Simulation summary

According to DFT (r2SCAN), Ag1 Co1 Ti6 [I4/mmm] has a theoretical density of 5.905 g/cm³, a mean nearest-neighbor separation of 2.726 angstrom, a unit-cell parameter a of 4.286 angstrom, a cell length c of 13.90 angstrom and a mean bond length between the Ag site and its 8 nearest neighbours of 2.697 angstrom.